Q: What does DFT-r2SCAN give for ZnGa2Al9 (P4/mmm, #123)?
A: The 3p-projected electron count per Al site in the occupied bands is 2.1 and the centroid of the occupied Al 3p PDOS (EF = 0) is -4.67 eV.